| Formula | Space group | Method | Result |
|---|---|---|---|
| HfCu4Au | F-43m | vdW-DF-C09 | unit cell volume (Z = 4) 320.5 Å³ |
| MgLuNO | Pmma, orthorhombic | rev-vdW-DF2 | unit cell volume (8 atoms) 109.4 Å³; volume per atom 13.67 Å³ |
| SrRuRhSi2 | I-4m2 | DFT (r2SCAN) | unit cell volume (Z = 2) 181.4 Å³ |
| Sm2YCdZn4 | R-3m, rhombohedral | PET-OMat-S (machine-learned potential) | unit cell volume (hexagonal axes, 24 atoms) 538.3 Å³; volume per atom 22.43 Å³ |